Computed values

Ti-Ir-Pd compound Ti5IrPd4 in #123
functional: r2SCAN meta-GGA
shear modulus: 66.4 GPa
Young's modulus: 177 GPa
Poisson ratio: 0.33
density: 9.26 g/cm³
hydrostatic bulk modulus: 176 GPa
universal anisotropy index: 0.81

rubidium indium arsenide Rb6In3As5 in #64
functional: r²SCAN+rVV10
shear modulus: 10 GPa
Young's modulus: 26 GPa

Ca2AuSb in Fm-3m
functional: r²SCAN+rVV10
shear modulus: 30.8 GPa
Young's modulus: 77.0 GPa
Poisson ratio: 0.25
density: 6.42 g/cm³
hydrostatic bulk modulus: 51.2 GPa
universal anisotropy index: 0.36

silver telluride Ag3Te2 in #113
functional: r²SCAN+rVV10
shear modulus: 9.6 GPa
Young's modulus: 27.0 GPa
Poisson ratio: 0.41
density: 7.55 g/cm³
hydrostatic bulk modulus: 44.5 GPa
universal anisotropy index: 1.1